DFT results

Crystal	Space group	Method	Calculated Eg [eV]
Li5AmO6	C2/m	r2SCAN	0.29